Simulation summary

ordered CdSe0.5Te0.5 (#166)
functional: GGA-PBEsol
unit-cell volume (hexagonal axes, 12 atoms): 296.2 Å³

indium gold antimonide In3AuSb4 (#121)
functional: r²SCAN
unit cell volume (16 atoms): 538.6 Å³

sodium barium oxide Na2Ba2O (#72)
functional: HSE
conventional cell volume: 889.0 Å³
number of formula units Z: 4

lithium magnesium germanide LiMg3Ge8 (#166)
functional: HISS
volume of the unit cell (hexagonal axes, 36 atoms): 732.5 Å³
volume per atom: 20.35 Å³

MgInBr2Cl (#123)
functional: r²SCAN
cell volume V (Z = 1): 139.2 Å³

ScGe2TaO6 (#225)
functional: PW91
unit cell volume (40 atoms): 520.7 Å³
volume per atom: 13.02 Å³

aluminum indium gallium phosphide AlInGa2P4 (#121)
functional: GGA-PBEsol
unit cell volume (16 atoms): 342.3 Å³

CoPd2Ge7Sb (#1)
functional: PET-OMat-S (machine-learned potential)
cell volume V: 207.4 Å³
number of formula units Z: 1

Cd2HgZnTeSe2S (#6)
functional: PBEsol+D3(BJ)
cell volume: 209.7 Å³
number of atoms in the cell: 8

HfSnSi2CGe3 (#8)
functional: GGA-PBEsol
cell volume (16 atoms): 313.8 Å³
volume per atom: 19.61 Å³

TbTe (P-6m2)
functional: SevenNet-l3i5 (machine-learned potential)
volume of the unit cell (Z = 1): 59.79 Å³

Sr2Cu2SbAs (Imma)
functional: SevenNet-l3i5 (machine-learned potential)
volume of the conventional unit cell: 590.2 Å³
number of formula units Z: 4

Ni5Pb intermetallic (#65)
functional: SevenNet-l3i5 (machine-learned potential)
cell volume (Z = 2): 153.7 Å³

scandium tantalum oxide Sc3TaO7 (#20)
functional: MACE-MPA-0 (machine-learned potential)
unit-cell volume: 526.9 Å³
number of formula units Z: 4
volume per atom: 11.98 Å³

Os6AlSi (P4/mmm)
functional: DFT-LDA
unit cell volume (8 atoms): 109.3 Å³

barium arsenide Ba5As2 (#15)
functional: r²SCAN
volume of the unit cell (28 atoms): 1200 Å³